According to PET-OMAD-S (machine-learned potential), La5Pt2 (C2/c) has a unit cell volume (Z = 4) of 799.7 Å³ and a volume per atom of 28.56 Å³.
According to r²SCAN, orthorhombic Ba<sub>2</sub>SrMg<sub>2</sub> (Cmmm, orthorhombic) has a unit cell volume of 451.0 Å³ and a number of formula units Z of 2.
According to r2SCAN+rVV10, triclinic Pb<sub>4</sub>HgS<sub>5</sub> (P1, triclinic) has a unit cell volume (20 atoms) of 519.2 Å³.
At the r2SCAN+D3(BJ) level, tetragonal calcium hydride (P4<sub>2</sub>/mnm, tetragonal) shows a unit cell volume (Z = 2) of 92.85 Å³.
According to r²SCAN, CuGa2Al2Sb3Te2 (I-4m2) has a unit cell volume (Z = 2) of 567.6 Å³.
According to GFN1-xTB (tight binding), tetragonal silicon carbide (P4<sub>2</sub>/mnm, tetragonal) has a unit cell volume (8 atoms) of 94.90 Å³.
At the PET-OMat-S (machine-learned potential) level, monoclinic scandium monogermanide (P2<sub>1</sub>/m, monoclinic) shows a unit cell volume (4 atoms) of 77.41 Å³.
According to HSEsol, rhombohedral MoAl<sub>5</sub> (R32, rhombohedral) has a unit cell volume (hexagonal axes, 18 atoms) of 269.3 Å³.
At the GGA-PBEsol level, orthorhombic nickel ditelluride (Pnnm, orthorhombic) shows a unit cell volume (6 atoms) of 131.4 Å³.
At the GGA-PBEsol level, Y3Ni (Pnma) shows a unit cell volume (16 atoms) of 401.9 Å³ and a volume per atom of 25.12 Å³.
At the r²SCAN level, orthorhombic RbCaPbF<sub>7</sub> (Cmcm, orthorhombic) shows a unit cell volume (40 atoms) of 673.2 Å³ and a volume per atom of 16.83 Å³.
According to LDA, rhombohedral V<sub>5</sub>CN<sub>4</sub> (R-3m, rhombohedral) has a unit cell volume (hexagonal axes, Z = 3) of 250.4 Å³ and a volume per atom of 8.348 Å³.
At the r2SCAN+rVV10 level, monoclinic Zn<sub>4</sub>Se<sub>5</sub> (C2, monoclinic) shows a unit cell volume of 831.6 Å³ and a number of formula units Z of 4.
At the mBEEF level, cubic Ca<sub>2</sub>TiPbO<sub>6</sub> (Fm-3m, cubic) shows a unit cell volume (Z = 4) of 521.7 Å³ and a volume per atom of 13.04 Å³.
At the r2SCAN+rVV10 level, tetragonal NaPrO<sub>2</sub> (I4<sub>1</sub>/amd, tetragonal) shows a unit cell volume (Z = 4) of 250.7 Å³.
According to GGA-PBEsol, rhombohedral mercury sulfide (R3m, rhombohedral) has a unit cell volume (hexagonal axes, Z = 15) of 764.2 Å³ and a volume per atom of 25.47 Å³.